Calculated properties

compound & symmetry & method & result \\
\hline
Zr$_{3}$Co contact on AlN(0001) & - & r2SCAN & specific interfacial energy 1.40 J/m^2 \\
trigonal K$_{2}$Ge$_{4}$O$_{7}$ & P-3m1 & r2SCAN & average K Bader charge 0.87 e; average Ge Bader charge 1.90 e; average O Bader charge -1.33 e \\
NiPd2Zn3 & P4/mmm & r2SCAN & plasma frequency 6.57 eV; Fermi velocity v$_{F}$ (rms) 8.25 ×10⁵ m/s; product of resistivity and mean free path 10.7 ×10⁻¹⁶ Ω m²; lowest plasma frequency ω$_{p}$ 5.90 eV; ħω_p (max) 7.75 eV; resistivity–mean free path product along the best axis 8.69 ×10⁻¹⁶ Ω m² \\
orthorhombic TlPSeS$_{2}$ & Immm & r2SCAN+rVV10 & Tl 6s PDOS per atom integrated over occupied states 1.9; Tl 6s-band center vs. VBM (occupied states) -3.85 eV; Tl 6p PDOS per atom integrated over occupied states 0.9; P 3p PDOS per atom integrated over occupied states 2.9; Se 4p PDOS per atom integrated over occupied states 4.2; Se 4p-band center vs. VBM (occupied states) -2.78 eV \\